With PET-OMat-S (machine-learned potential), we obtain for fluorite-type SiO2 (space group Fm-3m) a conventional cell volume (12 atoms) of 96.41 Å³.

Calculations on Re3Rb2Se6 (space group No. 15) with r2SCAN+rVV10 yield a conventional cell volume of 2211 Å³ and a number of atoms in the cell of 88.

Calculations on Sc6HfZrO2 (space group Cm) with MACE-MPA-0 (machine-learned potential) yield a conventional cell volume of 381.7 Å³ and a number of formula units Z of 2.

With rVV10, we obtain for HgCdAsBr (space group No. 51) a conventional cell volume (Z = 4) of 510.6 Å³ and a volume per atom of 31.91 Å³.

With DFT (r2SCAN), we obtain for bcc tungsten a conventional cell volume (2 atoms) of 31.82 Å³.

Calculations on MgCu2GeTe4 (space group No. 121) with PET-OMat-S+D3(BJ) (machine-learned potential) yield a conventional cell volume of 445.3 Å³, a number of atoms in the cell of 16 and a volume per atom of 27.83 Å³.

Calculations on Mo9TiHf2 (space group No. 71) with hybrid DFT (HSE06) yield a conventional cell volume of 389.3 Å³ and a number of formula units Z of 2.

With DFT (PBEsol), we obtain for CoPt7 (space group No. 139) (remark: not the ground state) a conventional cell volume (Z = 2) of 233.7 Å³ and a volume per atom of 14.61 Å³.

Calculations on CoPdPt2Ni4 (space group Pmmm) with TPSS yield a conventional cell volume of 99.52 Å³ and a number of formula units Z of 1.

With DFT (r2SCAN), we obtain for InTaTiC (space group No. 187) a conventional cell volume (Z = 2) of 121.2 Å³.

With DFT-LDA, we obtain for MnCaO2 (space group No. 123) (remark: not the ground state) a conventional cell volume (4 atoms) of 44.44 Å³.

Calculations on Cr4V3 (space group No. 160) with DFT (r2SCAN) yield a conventional cell volume (hexagonal axes, 21 atoms) of 267.1 Å³.

Calculations on Ga5RhSc (space group No. 123) with BLYP yield a conventional cell volume (Z = 1) of 130.7 Å³ and a volume per atom of 18.66 Å³.

With DFT (PBEsol), we obtain for Lu2AgLiTe4 (space group No. 10) a conventional cell volume (Z = 1) of 211.4 Å³.

Calculations on NiMnSeS (space group No. 25) with rev-vdW-DF2 yield a conventional cell volume of 68.74 Å³, a number of atoms in the cell of 4 and a volume per atom of 17.18 Å³.

Calculations on PtSnTe4 (space group No. 164) with PBE+D3(BJ) yield a conventional cell volume (Z = 1) of 162.4 Å³.

Calculations on Al6Ru5Co (space group No. 65) with DFT (r2SCAN) yield a conventional cell volume of 312.0 Å³ and a number of formula units Z of 2.

With DFT (PBEsol), we obtain for SnHfSr2O6 (space group No. 83) a conventional cell volume of 133.9 Å³ and a number of formula units Z of 1.

With DFT (r2SCAN), we obtain for Zr2NbAu (space group P4/mmm) a conventional cell volume (4 atoms) of 79.90 Å³ and a volume per atom of 19.97 Å³.

With DFT (r2SCAN), we obtain for Ca3SrB16O28 (space group No. 6) a conventional cell volume of 391.2 Å³ and a number of formula units Z of 1.

Calculations on Zn8Cu9Y2 (space group No. 166) with DFT (r2SCAN) yield a conventional cell volume (hexagonal axes, Z = 3) of 814.0 Å³ and a volume per atom of 14.28 Å³.

With MACE-MPA-0 (machine-learned potential), we obtain for Ti4MgCaO8 (space group No. 38) a conventional cell volume of 295.9 Å³ and a number of formula units Z of 2.

Calculations on In2Mg3Se6 (space group No. 146) with DFT (r2SCAN) yield a conventional cell volume (hexagonal axes, 33 atoms) of 932.3 Å³ and a volume per atom of 28.25 Å³.

Calculations on PaAcCa2Sb4 (space group No. 10) with r2SCAN+rVV10 yield a conventional cell volume of 265.8 Å³, a number of formula units Z of 1 and a volume per atom of 33.23 Å³.

With DFT (r2SCAN), we obtain for Sn3Pd2U (space group No. 191) (remark: not the ground state) a conventional cell volume of 134.3 Å³ and a number of formula units Z of 1.

Calculations on TlK4Cs2P3 (space group No. 1) with r2SCAN+rVV10 yield a conventional cell volume of 350.6 Å³ and a number of formula units Z of 1.

Calculations on LaCO (space group No. 12) with DFT (r2SCAN) yield a conventional cell volume of 207.6 Å³ and a number of formula units Z of 4.

With DFT (r2SCAN), we obtain for Ba2Cl3Br (space group No. 164) a conventional cell volume (6 atoms) of 179.4 Å³.

With DFT (PBE), we obtain for Al6UTh (space group No. 225) a conventional cell volume of 660.2 Å³ and a number of atoms in the cell of 32.

With hybrid DFT (HSE06), we obtain for Ti3TaGe2 (space group No. 107) a conventional cell volume (Z = 2) of 192.5 Å³ and a volume per atom of 16.04 Å³.

With PET-OMAD-S (machine-learned potential), we obtain for AlInBAs3 (space group No. 31) a conventional cell volume (Z = 2) of 250.3 Å³ and a volume per atom of 20.86 Å³.

With DFT (PBEsol), we obtain for Hf3N4 (space group C2/m) a conventional cell volume (Z = 2) of 181.2 Å³.